Rb4P2S6·6H2O(100) surface in P2_1/c, terminated by a half-occupied layer of H over H, O, H, O, H, a half-occupied layer of H and Rb, from the bulk band edges by DFT-r2SCAN → surface electron affinity χ 0.69 eV
IrGe in Pnma by HISS+SOC → calculated E_g 0.00 eV; vs observed: band gap 0 eV (B13, MnP type, a metal, no gap)
Y6AgIn in I4/mmm by DFT-r2SCAN → bulk modulus K 51 GPa
Bi2ClF5 in Immm by DFT-r2SCAN → unsigned quadrupole coupling constant (QCC) of Cl 17.6 MHz, highest-frequency Cl NQR line 8.84 MHz
SnO2 in P-3m1 by rev-vdW-DF2 → formation energy -1.64 eV per atom; vs observed: SnO2 (tetragonal, P42/mnm): formation enthalpy -580.7 kJ/mol (298 K)
RbCsMgBrCl3 in I4mm, +1% (001) biaxial strain by HSE06+BSE → lowest direct exciton binding energy 0.923 eV, energy of the lowest optically active exciton 4.900 eV, n_BSE(589 nm) 1.810
MgNiO3(010) surface in Pnma, terminated by MgO over O, from the bulk band edges by DFT-HSE06 → surface electron affinity χ 5.23 eV
Na13Nb4O17 in P-1 by DFT-r2SCAN → rigidity modulus 46 GPa, Young's modulus E 114 GPa
AgTlS in P4/nmm by rev-vdW-DF2 → min. optical phonon freq. at Γ (imag. as negative) 37.13 cm^-1
HfAuAl in P6_3/mmc, at the lattice parameters of NbAuAl by DFT-PBEsol → min. optical phonon freq. at Γ (imag. as negative) 50.43 cm^-1
HBr phase III by PBEsol+D3(BJ) → conduction-band effective mass 0.36 m_e
VNiSi in P6_3/mmc by DFT-PBEsol → theoretical density 6.510 g/cm^3, average nearest-neighbour interatomic distance 2.387 Å, cell length a 3.955 Å, c 5.186 Å, mean distance d_avg of the 14 nearest atoms from the V site 2.621 Å
h-BN, (Mg_B–H_i) defect complex by DFT-r2SCAN → metastable acceptor ionization energy (0/1-) 4.49 eV, metastable E(1-/2-) - E_VBM 4.19 eV
Sr4GeI4 in C2/m by r2SCAN+rVV10 → cell volume per atom 40.1 Å^3/atom
defect chalcopyrite CdAl2Te4 in I-4, F on Te's site, in the growth that favours it most by r2SCAN+rVV10 with HSE06 band edges → formation energy (E_F = E_g/2) 1.95 eV
Y2MnPdO6 in P2_1/c, T = 300 K by r2SCAN+U → median mean free path Λ of thermal energy carriers 33 nm, median group speed of heat-conducting phonon modes 3.2 km s⁻¹, median heat-carrier lifetime 8.2 ps
Pnma SrCO3(101) on F-43m BeSe(100) by r2SCAN+rVV10 → ideal work of separation 1.12 J/m2, closest atomic contact across the interface 1.58 Å, interface dipole -2.71 eV
α-Si3N4, Ga_Si, Wyckoff position 6c at (0.09, 0.83, 0.29), growth conditions giving the defect its lowest formation energy by r2SCAN with HSE06 band edges (remark: further charges may be stable) → formation energy (E_F = E_g/2) 0.45 eV
Ru, +1.5% axial strain in the [11-20] direction by PET-OMAD-S (machine-learned potential) → min. optical phonon freq. at Γ (imag. as negative) 208.3 cm^-1
CaTiVO5 in C2/c by r2SCAN+U shifted to the HSE06 gap → n_∞ 2.15, ε_inf 4.61, refractive index n (λ = 589 nm) 2.31, Δn(λ → ∞) 0.105, birefringence at a wavelength of 589 nm 0.154, direct-transition absorption onset at α = 1 × 10⁴ cm⁻¹ 2.18 eV
CsRb3S2 in P-4m2 by WC → min. optical phonon freq. at Γ (imag. as negative) 43.11 cm^-1
double perovskite Ca2CrTaO6(010) surface, terminated by 2 O over Ca, from the bulk band edges by r2SCAN+U → surface electron affinity χ 3.03 eV
Pd4Ag3Sn in I4/mmm by DFT-r2SCAN → ε_1 at 633 nm -6.9, imaginary relative permittivity (2nk) at 633 nm 15
CeFe2Al10 in Cmcm by DFT-r2SCAN → per-atom electron population of the occupied Al(3p) states 2.1, barycentre of the filled part of the Al 3p band referenced to the Fermi energy -4.07 eV